Calculated properties

At the r²SCAN level, Ba2MgMoO6 (Fm-3m) shows a cell volume per atom of 13.3 A^3/atom.
According to HSE, Ba2 K1 N1 Po1 (Pmc21) has a computed smallest direct band-gap energy Eg,dir of 0.91 eV.
According to r2SCAN+rVV10, Li2 N1 O2 V1 (Cmc21) has a cell volume per atom of 10.6 A^3/atom.
At the r²SCAN level, Li1 Zn3 (Imm2) shows a ρ of 6.03 g/cm³ and a DOS at EF of 0.24 per eV per atom.
At the DFT-LDA level, a sheet of TiZrPTe2 (R3m) (1 layer) shows an energy of cleavage of 0.29 J/m2.
According to GGA-PBEsol, S1 Se2 Te1 Zn4 (Pm) has a CBM effective mass of 0.11 m_e.
According to r²SCAN, Ag5 Hf2 Zr2 (I4/mmm) (NSP calculation) has a bulk modulus B of 109 GPa.
According to r²SCAN, PrB2C2 (P4/mbm) (remark: 4f moments left out) has a magnetization M of 0.00 μ_B/atom.
According to r²SCAN, F1 O6 P2 Y1 (C2/m) has a heat of formation of -2.91 eV/atom.
At the GGA-PBE level, high-temperature hexagonal CsCuCl3 shows a heat of formation of -1.14 eV/atom.
At the r2SCAN+rVV10 level, Na2 P2 Pt1 (P21/c) shows a magnetization M of 0.00 μ_B/atom.
At the r²SCAN level, B2 ScAg (Pm-3m) shows a DOS near EF (about ±0.2 eV) of 0.704 states/eV per atom and a mean magnitude of the group velocity on the Fermi surface of 5.290 10⁵ m/s.
According to GGA-PBEsol, Na1 P1 Zn1 (F-43m) has a wavenumber of the lowest-lying optical phonon at the Brillouin zone centre (negative if imaginary) of 173.8 cm^-1.
At the r²SCAN level, Cl1 O7 Rb2 (P21/m) shows a ρ of 2.87 g/cm³, an energy relative to the most stable decomposition products of 43 meV/atom and a cohesive energy of the solid of 2.97 eV/atom.
At the r²SCAN level, Gd3 Mg1 N1 (Pm-3m) shows a site magnetic moment (max.) of 7.06 μ_B, a spontaneous magnetization of 2.21 T, an absolute spin polarisation at the Fermi level of 37 % and a min(E_non-FM) − EFM of 10 meV per magnetic atom.
According to GGA-PBEsol, Al2 Lu1 (Fd-3m) (lattice fixed to that of YAl2) has an intrinsic resistivity at 300 K of 26.9 micro-ohm cm.
According to GGA-PBE, ordered Hf0.5Zr0.5O2 (I41/a) (-0.5% [001] uniaxial strain) has a total energy per atom referenced to zero strain of 0.295 meV/atom and a uniaxial stress (+ tensile, − compressive) of -1.297 GPa.
At the r²SCAN level, Zn2Fe(CN)6 (P-31m) shows a cell volume per atom of 12.7 A^3/atom.
According to GGA-PBEsol, Ni2 P3 Si1 (P21) has a cell volume per atom of 13.4 A^3/atom.
At the r²SCAN level, scheelite-type YVO4 shows a computed E_gap of 3.17 eV. Experiment gives YVO4 (I41/amd) a band gap of 3.5 eV (host of activated phosphor).
According to GGA-PBEsol, Sr1 Zn5 (P6/mmm) has a bulk modulus B of 66 GPa.
According to GGA-PBEsol, C1 Nb1 Ru1 Zr1 (P-6m2) (lattice fixed to that of NbMoRuC) has a DOS near EF (about ±0.2 eV) of 0.533 states/eV per atom.
At the r2SCAN+U level, C1 Mn1 O3 (P2/c) shows a magnetization M of 0.00 μ_B/atom.
At the GGA-PBE level, CsAuHg (P63/mmc) shows a heat of formation of -0.30 eV/atom.
According to GGA-PBEsol, cubic ZnSe has a bulk modulus B of 66 GPa. In the lab, it shows a bulk modulus of 60 GPa (cubic ZnS type, mean cation polyhedral modulus, equals crystal's by symmetry).
According to r²SCAN, Al5 Nb1 Ta1 Ti1 (P4/mmm) has a cell volume per atom of 16.1 A^3/atom.
At the r2SCAN+rVV10 level, O4 Sn1 Ti1 (I-4m2) shows a maximum zone-center phonon frequency without the nonanalytic correction of 789 cm^-1, a position of the strongest Raman peak between 120 and 400 cm⁻¹ of 261 cm^-1, an absolute Raman efficiency of the dominant line in the 120–400 cm⁻¹ window of 193.0 10⁻⁹ per cm and steradian, a total Raman efficiency S_tot in the 120–400 cm⁻¹ window without LO lines of 407.5 10⁻⁹ per cm and steradian and an integrated intensity of the strongest Raman peak between 120 and 400 cm⁻¹ relative to the whole spectrum of 6 %.
According to r2SCAN+D4, LaAsS (Pnma) has a cell volume per atom of 23.8 A^3/atom.
According to GGA-PBEsol, Ag1 Al3 Ni1 (P3m1) has a wavenumber of the lowest-lying optical phonon at the Brillouin zone centre (negative if imaginary) of 130.6 cm^-1, a phonon-limited basal-plane resistivity at 300 K of 5.710 micro-ohm cm, a c-axis resistivity due to electron-phonon scattering at 300 K of 7.877 micro-ohm cm, an electron-phonon interaction constant lambda of 0.166 and a conduction-electron mean free path at 300 K of 25.71 nm.
At the Boltzmann equation in PET-MAD, on a structure that the potential relaxed and DFT didn't level, Cs2 Cu2 S4 Sn1 (C2) (temperature: 300) shows an isotropic average of the lattice thermal conductivity κl at 300 K from MLP-based BTE calculations of 0.41 W/(m K), a κL along the highest-κL direction (BTE, MLIP, 300 K) of 0.63 W/(m K), a smallest eigenvalue of κ_lat (ML potential, phonon BTE, T = 300 K) of 0.25 W/(m K), a κL,max/κL,min at 300 K (MLIP, BTE) of 2.49, a mean phonon thermal conductivity κph at 300 K for isotopically pure material (Boltzmann transport, machine-learned force field) of 0.42 W/(m K) and a MLIP-predicted mean relative line width of the phonon modes at 300 K from the Peierls-Boltzmann equation of 6.2 %.
At the r2SCAN+rVV10 level, Cs1 Ho1 S2 (P63/mmc) (temperature: 300) shows a r2SCAN Boltzmann-transport lattice thermal conductivity κl along the best-conducting direction at 300 K of 4.95 W/(m K), an average lattice thermal conductivity κL at 300 K without isotope scattering (Boltzmann transport equation, r2SCAN) of 4.24 W/(m K), a four-phonon (4ph) share of scattering among the phonons responsible for heat transport at 300 K from the Peierls–Boltzmann equation in r2SCAN of 11 % and a MFP below which phonons contribute 50% of κ_lat at 300 K (r²SCAN, BTE) of 28.4 nm.
According to r2SCAN+rVV10, NaZn4As3 (P4/mmm) has a ρ of 5.19 g/cm³ and a cohesive energy of the solid of 2.41 eV/atom.